Task: estimate the r²SCAN with the coupling to phonons result for tetragonal Li3ZnAl2 intermetallic in I41/amd (spin-orbit: if heavy).
Answer: Sommerfeld coefficient γ in r2SCAN, with any correction for spin-orbit coupling 3.34 mJ/(mol K²)

Q: What does Eliashberg theory (on r²SCAN's linear response, with PBEsol's spin-orbit correction) give for ZrSnSi in C2/c?
A: The Sommerfeld coefficient γ in r2SCAN, with any correction for spin-orbit coupling is 3.33 mJ/(mol K²), the superconducting temperature by anisotropic Eliashberg theory in r2SCAN, with any correction for spin-orbit coupling is 0.6 K, the electron-phonon coupling λ is 0.44, the superconducting temperature by isotropic Eliashberg theory is 0.6 K, the London penetration depth without defects in r2SCAN, with any correction for spin-orbit coupling is 47 nm and the coherence length without defects in r2SCAN, with any correction for spin-orbit coupling is 1300 nm.

Task: estimate the r²SCAN with the coupling to phonons result for tetragonal RbNiN2 (rubidium nickel nitride) in P4/mmm (spin-orbit: if heavy).
Answer: Sommerfeld coefficient γ in r2SCAN, with any correction for spin-orbit coupling 3.21 mJ/(mol K²)

Q: What does r²SCAN with the coupling to phonons give for rhombohedral Ti3Ni2Zn3 intermetallic in R-3m (spin-orbit: if heavy)?
A: The Sommerfeld coefficient γ in r2SCAN, with any correction for spin-orbit coupling is 11.17 mJ/(mol K²).

Task: estimate the r²SCAN with the coupling to phonons result for tetragonal Zr2Si (zirconium silicide) in I4/mcm.
Answer: Sommerfeld coefficient γ in r2SCAN, with any correction for spin-orbit coupling 3.74 mJ/(mol K²)

Task: estimate the r²SCAN with the coupling to phonons result for rhombohedral TiMo2C2 (titanium molybdenum carbide) in R-3m (spin-orbit: if heavy).
Answer: Sommerfeld coefficient γ in r2SCAN, with any correction for spin-orbit coupling 12.79 mJ/(mol K²)

Task: estimate the r²SCAN with the coupling to phonons result for trigonal In5O2 (indium oxide) in P-3m1 (spin-orbit: if heavy).
Answer: Sommerfeld coefficient γ in r2SCAN, with any correction for spin-orbit coupling 10.05 mJ/(mol K²)

Q: What does r²SCAN with the coupling to phonons give for A15 Mo3Ge in Pm-3n?
A: The Sommerfeld coefficient γ in r2SCAN, with any correction for spin-orbit coupling is 6.68 mJ/(mol K²).

Task: estimate the r²SCAN with the coupling to phonons result for ZrNbAl6 in Fm-3m (spin-orbit: if heavy).
Answer: Sommerfeld coefficient γ in r2SCAN, with any correction for spin-orbit coupling 15.07 mJ/(mol K²)

Q: What does r²SCAN with the coupling to phonons give for Ba4As3 in I-43d (spin-orbit: if heavy) (remark: relaxed again to a volume 9% larger than its try's)?
A: The Sommerfeld coefficient γ in r2SCAN, with any correction for spin-orbit coupling is 37.02 mJ/(mol K²).

Task: estimate the r²SCAN with the coupling to phonons result for cubic Y6Al2N (yttrium aluminum nitride) in Fm-3m.
Answer: Sommerfeld coefficient γ in r2SCAN, with any correction for spin-orbit coupling 31.75 mJ/(mol K²)

Task: estimate the Eliashberg theory (on r²SCAN's linear response, with PBEsol's spin-orbit correction) result for orthorhombic CaTh2Bi3 intermetallic in Immm.
Answer: Sommerfeld coefficient γ in r2SCAN, with any correction for spin-orbit coupling 8.19 mJ/(mol K²), superconducting temperature by anisotropic Eliashberg theory in r2SCAN, with any correction for spin-orbit coupling 0.0 K, electron-phonon coupling λ 0.27, superconducting temperature by isotropic Eliashberg theory in r2SCAN, with any correction for spin-orbit coupling 0.0 K, product of λ and the phonons' mean square energy in r2SCAN, with any correction for spin-orbit coupling 30 meV² and logarithmic mean energy of the phonons that couple in r2SCAN, with any correction for spin-orbit coupling 8.9 meV

Task: estimate the r²SCAN with the coupling to phonons result for cubic Sc2RhIn intermetallic in Fm-3m (spin-orbit: if heavy).
Answer: Sommerfeld coefficient γ in r2SCAN, with any correction for spin-orbit coupling 9.48 mJ/(mol K²)

Task: estimate the Eliashberg theory (on r²SCAN's linear response, with PBEsol's spin-orbit correction) result for orthorhombic Hf2AlGe3 (hafnium aluminum germanide) in Amm2.
Answer: Sommerfeld coefficient γ in r2SCAN, with any correction for spin-orbit coupling 3.86 mJ/(mol K²), superconducting temperature by anisotropic Eliashberg theory in r2SCAN, with any correction for spin-orbit coupling 0.0 K, electron-phonon coupling λ 0.24, superconducting temperature by isotropic Eliashberg theory 0.0 K, product of λ and the phonons' mean square energy in r2SCAN, with any correction for spin-orbit coupling 101 meV² and logarithmic mean energy of the phonons that couple in r2SCAN, with any correction for spin-orbit coupling 16.7 meV

Task: estimate the r²SCAN with the coupling to phonons result for rhombohedral NbTi4C3N2 in R3m (spin-orbit: if heavy).
Answer: Sommerfeld coefficient γ in r2SCAN, with any correction for spin-orbit coupling 12.96 mJ/(mol K²)

Q: What does r²SCAN with the coupling to phonons give for tetragonal Sc2ZrC4 (scandium zirconium carbide) in P4/mmm (spin-orbit: if heavy)?
A: The Sommerfeld coefficient γ in r2SCAN, with any correction for spin-orbit coupling is 7.40 mJ/(mol K²).

Task: estimate the r²SCAN with the coupling to phonons result for Zr2Nb12N in P4mm (spin-orbit: if heavy).
Answer: Sommerfeld coefficient γ in r2SCAN, with any correction for spin-orbit coupling 101.24 mJ/(mol K²)

Task: estimate the r²SCAN with the coupling to phonons result for antiperovskite InSc3N in Pm-3m.
Answer: Sommerfeld coefficient γ in r2SCAN, with any correction for spin-orbit coupling 6.52 mJ/(mol K²)

Task: estimate the r²SCAN with the coupling to phonons result for cubic Pr4GaSe3 (praseodymium gallium selenide) in Pm-3m.
Answer: Sommerfeld coefficient γ in r2SCAN, with any correction for spin-orbit coupling 5.00 mJ/(mol K²)